Measurements on Sb2O2(SO4) (phase not stated) find a density of 4.89 g/cm³ (298 K).
Q: What does PBE give for Sb2O2(SO4) in C2?
A: The density is 3.84 g/cm³, the energy above competing phases is 10 meV/atom and the cohesive energy is 4.32 eV/atom.

Task: estimate the r2SCAN+U result for K2NiF5 in P21/c.
Answer: density 3.13 g/cm³ and energy above competing phases 22 meV/atom

In the lab, Zr (P63/mmc) shows a resistivity of 40 μΩ cm (hcp, 293 K).
Task: estimate the PBEsol result for alpha-Zr.
Answer: phonon-limited resistivity at 300 K 50.2 μΩ cm

In experiments on unstrained WSe2 (P63/mmc), the static permittivity is 16 (in the basal plane).
Task: estimate the PBE+D3(BJ) result for 2H-WSe2 (biaxially strained by -0.5% in the (0001) plane).
Answer: static dielectric constant 13.3

Task: estimate the r²SCAN result for SrSmAl8 in P4/mmm (remark: 4f levels left out).
Answer: calculated band gap 0.00 eV

Q: What does HSE06 give for WTeO6 in P21/c?
A: The calculated least direct gap is 3.44 eV, the density is 6.77 g/cm³ and the energy above competing phases is 29 meV/atom.

Q: What does PBEsol give for MoRu3 in P-6m2?
A: The volume is 13.8 Å³/atom.

As measured, GeTe (R3m) has a density of 6.2 g/cm³ and a cohesive energy of 589 kJ/mol (heats of formation).
Task: estimate the r²SCAN result for α-GeTe in R3m (no spin).
Answer: density 5.94 g/cm³ and cohesive energy 3.10 eV/atom

Q: What does HSE06 give for half-Heusler NbRuSb in F-43m?
A: The calculated least direct gap is 2.32 eV.

Q: What does r²SCAN give for Lu2In3 in P4/m?
A: The density is 9.44 g/cm³, the energy above competing phases is 12 meV/atom, the cohesive energy is 3.64 eV/atom and the states at Fermi level is 0.57 per eV per atom.

Q: What does PET-OMAD-S (machine-learned potential) give for AgAl3 in Pm-3m?
A: The bulk modulus is 91 GPa.

As measured, ZrOS (cubic, P213) has a density of 4.87 g/cm³.
Task: estimate the PBE result for ZrOS in Pnma.
Answer: density 5.17 g/cm³, energy above competing phases 128 meV/atom and cohesive energy 6.51 eV/atom

Q: What does r²SCAN give for Gd2NiCuGe2 in Pmc21?
A: The largest atomic moment is 7.07 μB, the magnetisation is 0.00 T, the size of the spin polarisation at Fermi level is 0.0 % and the lead of parallel spins over the best other order is -9 meV per magnetic atom.

Task: estimate the r²SCAN result for Hf2WGeO8 in P2.
Answer: density 7.449 g/cm³, mean distance to the nearest neighbour 1.951 Å, lattice constant a 5.660 Å, lattice constant b 5.640 Å, lattice constant c 5.689 Å and β of the conventional cell 114.5 °

Task: estimate the HSE06 result for Fe(OH)2F in Cc.
Answer: calculated least direct gap 4.07 eV

Task: estimate the r²SCAN result for BaZnO2 in Cmcm.
Answer: mean electron effective mass 0.45 m_e

Q: What does VASP (PBEsol) give for SiC (polytype 4H, dopant Be, dopant concentration 10^20.5/cm³, growth temp. 2200 °C, anion share 1)?
A: The supersaturation is 0.399 eV.

Task: estimate the r²SCAN result for MgHg2ZnS4 in P-4m2.
Answer: formation energy -0.75 eV/atom

Task: estimate the PBE+D3(BJ) result for a nanosheet of Bi4SSe5 in C2/m (2L).
Answer: cleavage energy 0.40 J/m2

Q: What does r²SCAN give for MgCo2Ni2Ga3 in P4/mmm?
A: The volume is 12.3 Å³/atom.

Task: estimate the VASP (PBEsol with hybrid band edges) result for BP, doped with 10^17 cm⁻³ Be, grown at 1100 °C with anion share 1.
Answer: log10 of the holes per cm³ 16.92

Task: estimate the r²SCAN result for Li4BaCd in P-3m1.
Answer: volume 28.9 Å³/atom

Q: What does PBE give for L12 AgAu3?
A: The density of states within about 0.4 eV of the Fermi level is 0.281 states/eV per atom and the energy of mixing from Au and Ag in the Fm-3m structure is -40.69 meV/atom.

Q: What does PBEsol give for RbYS2 in R-3m (biaxially strained by -2% in the (0001) plane)?
A: The bulk modulus is 52 GPa.